Within r2SCAN, α-AgGaO₂ in R3̄m is found to have an Ag 4d orbital occupancy per atom of 9.7, an Ag 4d-band center vs. VBM (occupied states) of -3.28 eV, a Ga 4s orbital occupancy per atom of 0.5, a Ga 4s-band center vs. VBM (occupied states) of -6.53 eV, a Ga 4p orbital occupancy per atom of 0.7 and a Ga 4p-band center vs. VBM (occupied states) of -4.52 eV.
tetragonal VRhIr₆ intermetallic in P4/mmm was studied in r2SCAN, where its V 3d orbital occupancy per atom equals 3.8, its occupied V 3d band center relative to the Fermi level equals -2.59 eV, its Rh 4d orbital occupancy per atom equals 8.2, its occupied Rh 4d band center relative to the Fermi level equals -3.31 eV, its Ir 5d orbital occupancy per atom equals 7.8 and its occupied Ir 5d band center relative to the Fermi level equals -3.79 eV.
monoclinic C₁₆H₁₈ in C2/c was studied in r2SCAN+rVV10, where its C 2p orbital occupancy per atom equals 3.1, its C 2p-band center vs. VBM (occupied states) equals -4.74 eV, its H 1s orbital occupancy per atom equals 0.7 and its H 1s-band center vs. VBM (occupied states) equals -5.07 eV.
Within r2SCAN+rVV10, BaLaSb2Te6 in P21/c is found to have a Ba 5p orbital occupancy per atom of 6.0, a Ba 5p-band center vs. VBM (occupied states) of -13.91 eV, a La 5d orbital occupancy per atom of 1.9, a La 4f orbital occupancy per atom of 0.2, a La 4f-band center vs. VBM (occupied states) of -1.75 eV and a Sb 5s orbital occupancy per atom of 1.9.
Sc6Pt5Sn in P2/m was studied in r2SCAN, where its Sc 3d orbital occupancy per atom equals 1.8, its occupied Sc 3d band center relative to the Fermi level equals -2.79 eV, its Pt 5d orbital occupancy per atom equals 9.0, its occupied Pt 5d band center relative to the Fermi level equals -3.70 eV, its Sn 5s orbital occupancy per atom equals 1.4 and its occupied Sn 5s band center relative to the Fermi level equals -8.24 eV.
Within r2SCAN+U, orthorhombic manganese tantalum oxide MnTa₂O₆ in Pbcn is found to have a Mn 3d orbital occupancy per atom of 5.1, a Mn 3d-band center vs. VBM (occupied states) of -2.14 eV, a Ta 5d orbital occupancy per atom of 2.3, a Ta 5d-band center vs. VBM (occupied states) of -5.12 eV, an O 2p orbital occupancy per atom of 5.0 and an O 2p-band center vs. VBM (occupied states) of -3.78 eV.
tetragonal Y₂Cu₃ZnAl₄ intermetallic in P4̄m2 was studied in r2SCAN, where its Y 4d orbital occupancy per atom equals 2.2, its occupied Y 4d band center relative to the Fermi level equals -2.07 eV, its Cu 3d orbital occupancy per atom equals 9.7, its occupied Cu 3d band center relative to the Fermi level equals -3.57 eV, its Zn 3d orbital occupancy per atom equals 9.9 and its occupied Zn 3d band center relative to the Fermi level equals -7.61 eV.
monoclinic Y₃NiIr intermetallic in C2/m was studied in r2SCAN, where its Y 4d orbital occupancy per atom equals 2.0, its occupied Y 4d band center relative to the Fermi level equals -2.06 eV, its Ni 3d orbital occupancy per atom equals 8.9, its occupied Ni 3d band center relative to the Fermi level equals -1.83 eV, its Ir 5d orbital occupancy per atom equals 8.2 and its occupied Ir 5d band center relative to the Fermi level equals -2.78 eV.
Within r2SCAN, tetragonal magnesium silicide Mg₂Si in P4/nmm is found to have a Si 3p orbital occupancy per atom of 4.4 and an occupied Si 3p band center relative to the Fermi level of -2.35 eV.
trigonal strontium protactinium niobium oxide SrPaNbO₆ in P3̄1c was studied in r2SCAN, where its O 2p orbital occupancy per atom equals 4.8 and its O 2p-band center vs. VBM (occupied states) equals -1.84 eV.
Within r2SCAN, Ti3Pt4As4 in I-42m is found to have a Ti 3d orbital occupancy per atom of 2.8, a Ti 3d-band center vs. VBM (occupied states) of -2.27 eV, a Pt 5d orbital occupancy per atom of 8.8, a Pt 5d-band center vs. VBM (occupied states) of -4.11 eV, an As 4s orbital occupancy per atom of 1.7 and an As 4s-band center vs. VBM (occupied states) of -11.43 eV.
triclinic C₁₅H₁₅BrN₂O₃ in P1̄ was studied in r2SCAN+rVV10, where its N 2p orbital occupancy per atom equals 3.2, its N 2p-band center vs. VBM (occupied states) equals -4.86 eV, its Br 4p orbital occupancy per atom equals 5.0 and its Br 4p-band center vs. VBM (occupied states) equals -2.35 eV.